Computed values

r2SCAN predicts that the (210) surface of rock-salt SrO [Fm-3m] (ending in half a plane of SrO over SrO) has a shift of the outer Sr atoms toward the vacuum, relative to the slab midplane of -0.04 Å and a shift of the outer O atoms toward the vacuum, relative to the slab midplane of -0.13 Å. r2SCAN+U gives CoUO4 [Imma] a mean Bader effective charge QB of Co of 1.47 e, a mean Bader effective charge QB of U of 3.03 e and a mean Bader effective charge QB of O of -1.12 e. r2SCAN gives Ir5V4W [P4/mmm] a real relative permittivity (n² − k²) at 633 nm of 11 and an imaginary relative permittivity (2nk) at 633 nm of 32. PBEsol gives Li2Ga2Se3Te [C2] a theoretical density of 4.390 g/cm^3, a mean nearest-neighbour distance of 2.467 Å, a unit-cell parameter a of 12.41 Å, a b-axis length of 5.896 Å, a lattice parameter c of 6.040 Å and an interaxial angle β in the conventional cell of 117.6 deg. r2SCAN+rVV10 with HSE06 band edges gives a Sb vacancy in AsSbSnZn [Cc] (defect formation energy minimized over growth conditions) a defect formation energy at mid-gap of 1.47 eV. r2SCAN+U predicts that Mn2FeGaO6 [P1] (at 600 K) has a phonon frequency below which 50% of the heat is carried of 88 1/cm and a phonon frequency below which 90% of the heat is carried of 252 1/cm. r2SCAN+U predicts that ErFeO3 orthoferrite (300 K) has a κph of 5.2 W m⁻¹ K⁻¹, a kL (no isotope scattering) of 5.2 W m⁻¹ K⁻¹, a lattice contribution to the thermal conductivity with 100 nm grains of 3.5 W m⁻¹ K⁻¹, a lattice thermal diffusivity αL of 1.8 mm²/s, an isochoric volumetric heat capacity of 2.97 MJ/(m³ K) and an anharmonic phonon line width in % of frequency (heat-capacity-weighted average) of 2.5. r2SCAN predicts that Al7Au3Tm [R-3c] has an electronic density of states at the Fermi level N(EF) of 0.18 per eV per atom. AM05 gives Ba2BrClCuO2 [I4mm] a DOS near EF (about ±0.2 eV) of 0.148 states/eV per atom. r2SCAN + SOC gives hole carriers in Ag2BaGeS3Se [Cm] (remark: The undoped crystal's own electrons and holes change the coefficient by 10 μV/K or more up to 10¹⁸ per cm³ at 900 K, and the second set's often at heavier doping and lower temperature too. Those values hang on the gap, and on giving electrons and holes the same relaxation time. r2SCAN usually makes a gap too narrow. HSE06 gives these bands a gap of 1.44 eV) a maximum power factor divided by relaxation time at 300 K of 3.6 ×10¹⁰ W/(m K² s), a maximum power factor divided by relaxation time at 600 K of 12 ×10¹⁰ W/(m K² s) and a maximum power factor divided by relaxation time at 900 K of 23 ×10¹⁰ W/(m K² s). r2SCAN predicts that Zr6Fe2In [Immm] has a nearest-neighbour spacing d(Fe–Fe) of 2.45 Å, a nearest-neighbour Zr–Fe distance of 2.61 Å, a nearest-neighbour Fe–In distance of 2.92 Å and a nearest-neighbour Zr–In distance of 2.99 Å. r2SCAN + SOC gives Ba3Si2Sr [Pmc21] (remark: The undoped crystal's own electrons and holes change the coefficient by 10 μV/K or more up to 10¹⁹ per cm³ at 600 K and up to 10²⁰ at 900 K, and the second set's often at heavier doping and lower temperature too. Those values, of which some even have their sign reversed, hang on the gap, and on giving electrons and holes the same relaxation time. r2SCAN usually makes a gap too narrow. HSE06 gives these bands a gap of 0.60 eV) a relaxation-time-normalized electrical conductivity of the undoped crystal at 300 K of 0.00045 ×10¹⁸ per Ω m s, a relaxation-time-normalized electrical conductivity of the undoped crystal at 600 K of 0.072 ×10¹⁸ per Ω m s and a relaxation-time-normalized electrical conductivity of the undoped crystal at 900 K of 0.52 ×10¹⁸ per Ω m s.